CTeO5 in C2/c | r²SCAN+rVV10 | ΔEf: -0.98 eV atom⁻¹
CdIn2GeBi4 in I-42m, #121 | MACE-MPA-0 (machine-learned potential) | ΔEf: 0.10 eV atom⁻¹
Zr2Pd3Pt4 in C2/m | r2SCAN | ΔEf: -0.86 eV atom⁻¹
Zr2SnO6 in P21/c, #14 | r²SCAN+rVV10 | ΔEf: -3.16 eV atom⁻¹
MgLaPd4In2 in R-3m, #166 | PBEsol | ΔEf: -0.68 eV atom⁻¹
ZnScAlSSe3 in P1, #1 | PBEsol | ΔEf: -1.02 eV atom⁻¹
TiCl3 in P31 | r²SCAN+U+rVV10 | ΔEf: -1.90 eV atom⁻¹ [observed: TiCl3 (phase not stated): formation enthalpy = -172.3 kcal/mol (298 K, reduction equilibria)]
Cs3Pb2(CO3)3I in C2/m, #12 | r2SCAN | ΔEf: -1.69 eV atom⁻¹
AlRhO4 in I41md, #109 | r2SCAN | ΔEf: -1.79 eV atom⁻¹
SrFe2I8 in C2/m, #12 | r²SCAN+U+rVV10 | ΔEf: -0.68 eV atom⁻¹
Ta8Mo in I4/mmm | HSE06 | ΔEf: -0.05 eV atom⁻¹
RbBiGeS4 in P21/c, #14 | MS2 | ΔEf: -0.72 eV atom⁻¹
CsVN2 in Fd-3m, #227 | SevenNet-0 (machine-learned potential) | ΔEf: -0.80 eV atom⁻¹
WTiMo2Se8 in Imm2, #44 | LDA (remark: doubtful: it includes the strain energy of another functional's geometry) | ΔEf: -0.72 eV atom⁻¹
K2Pu2VS6 in C2/m, #12 | r²SCAN+rVV10 | ΔEf: -1.69 eV atom⁻¹
Sc4ZrN2 in R3m, #160 | r2SCAN | ΔEf: -1.24 eV atom⁻¹
CoS6F2 in P-1, #2 | r²SCAN+rVV10 | ΔEf: -0.55 eV atom⁻¹
C14 Be2Re | PBEsol | ΔEf: -0.38 eV atom⁻¹
InCr(BO3)2 in R-3 | r²SCAN+U | ΔEf: -2.46 eV atom⁻¹
GaPSe4 in P-42c, #112 | r²SCAN+rVV10 | ΔEf: -0.33 eV atom⁻¹
SrCaSbF2 in I4mm, #107 | r2SCAN | ΔEf: -2.98 eV atom⁻¹
CdBe2Se3 in Cmc21 | r²SCAN+rVV10 | ΔEf: -0.85 eV atom⁻¹
thiospinel CuNi2S4 | r2SCAN | ΔEf: -0.43 eV atom⁻¹
antifluorite Li2Te in Fm-3m, #225 | PET-OMat (a learned potential that was trained on PBE), at its own relaxed structure and not DFT's | ΔEf: -1.05 eV atom⁻¹ [observed: formation enthalpy = -85 kcal/mol, or -1.23 eV/atom (298 K)]